formula, symmetry, theory, average vibrational frequency of the tantalum atoms [cm⁻¹], average vibrational frequency of the oxygen atoms [cm⁻¹]
Ta2O5, "C2/m, #12", r2SCAN, 190, 440